First-principles data

crystal	space group	theory	result
orthorhombic C$_{4}$Ge$_{2}$Pb$_{3}$Zr$_{3}$	Pmm2	PET-OMAD-S (machine-learned potential)	unit cell volume (12 atoms) 245.9 Å³; volume per atom 20.49 Å³
tetragonal AgNaSiTe$_{4}$Zn	I$\bar{4}$	HSEsol	volume of the conventional unit cell (Z = 2) 487.9 Å³; volume per atom 30.49 Å³
Sb4GaAs5	I-4	r2SCAN	conventional cell volume 556.9 Å³; number of atoms in the cell 20
orthorhombic ordered Sn$_{0.5}$Ge$_{0.5}$O$_{2}$	Pmn2$_{1}$	PBE	conventional cell volume 132.6 Å³; number of atoms in the cell 12
cubic Ag$_{4}$MgSn	F$\bar{4}$3m	PBE	conventional cell volume (24 atoms) 484.4 Å³
orthorhombic CsS	Immm	PBEsol+D3	volume of the unit cell (8 atoms) 322.1 Å³
full-Heusler AuBiSr$_{2}$	-	PBEsol	volume of the unit cell (Z = 4) 485.2 Å³
orthorhombic N$_{3}$NbTi$_{2}$	Pmmn	PET-MAD-S 1.6 (machine-learned potential)	volume of the unit cell (12 atoms) 119.3 Å³
Na2Li4LaSb2As	R3m	r2SCAN+rVV10	volume of the unit cell (hexagonal axes) 632.7 Å³; number of formula units Z 3
orthorhombic Cu$_{2}$Y	Imma	r2SCAN	conventional cell volume 211.8 Å³; number of atoms in the cell 12; volume per atom 17.65 Å³
Zn2ZrTi2SnO10	Cm	r2SCAN	unit cell volume (32 atoms) 396.3 Å³; volume per atom 12.38 Å³
tetragonal ordered Mg$_{0.2}$Hg$_{0.8}$S	I$\bar{4}$m2	HISS	unit cell volume (20 atoms) 495.8 Å³